Calculations on Mg5In6 (space group No. 2) with r²SCAN yield a d_NN(Mg–In) of 3.07 Å.
Calculations on FrCrP2S7 (space group No. 5) with r2SCAN+rVV10 yield a d_NN(P–S) of 2.01 Å, a d_NN(Cr–S) of 2.41 Å and a d_NN(Fr–S) of 3.57 Å.
With r²SCAN, we obtain for Sr5Ga4 (space group No. 12) a Ga–Ga nearest-neighbor distance of 2.54 Å and a d_NN(Sr–Ga) of 3.31 Å.
With r²SCAN, we obtain for Cs2PtHgH6 (space group No. 164) a d_NN(Pt–H) of 1.64 Å, a d_NN(Cs–H) of 3.09 Å and a d_NN(Hg–H) of 3.37 Å.
Calculations on Sr2CuGaO3S (space group No. 129) with r²SCAN yield a d_NN(Ga–O) of 1.88 Å, a d_NN(Cu–S) of 2.39 Å and a d_NN(Sr–O) of 2.46 Å.
Calculations on ErPdAl (space group No. 189) with r²SCAN yield a d_NN(Pd–Al) of 2.60 Å and a d_NN(Er–Pd) of 2.91 Å.
Calculations on Sc2MgRh4Al (space group No. 123) with r²SCAN yield a d_NN(Rh–Al) of 2.67 Å, a d_NN(Sc–Rh) of 2.67 Å and a d_NN(Mg–Rh) of 2.73 Å.
Calculations on YAcW2N6 (space group C2/c) with r²SCAN yield a d_NN(W–N) of 1.79 Å, a d_NN(Y–N) of 2.34 Å and a d_NN(Ac–N) of 2.61 Å.